formula & symmetry & theory & p-type doping limit above G0W0's valence-band top [eV] & n-type doping limit below G0W0's conduction-band bottom [eV] \\
\hline
Bi2Ti4O11 & C2/m & r2SCAN for the defects, against the other code's G0W0 band edges & 1.68 & 0.65 \\
Al1 As1 Se1 Zn1 & R3m, no. 160 & r2SCAN+rVV10 for the defects, against the other code's G0W0 band edges & 0.96 & 0.35 \\